compound	space group	functional	remark	result
AgAlClBr3	P1	HSE06	doubtful: the cell may not be fully relaxed	unit cell volume 209.0 Å³; number of formula units Z 1
Bi2 Gd2 O3 S3	No. 8	MACE-MPA-0 (machine-learned potential)	-	unit cell volume (20 atoms) 468.7 Å³
Cr1 O2	No. 62	r²SCAN+U	-	unit cell volume (12 atoms) 124.9 Å³; volume per atom 10.41 Å³
Al3 N4 Y1	No. 65	PBE	-	unit cell volume (Z = 2) 162.2 Å³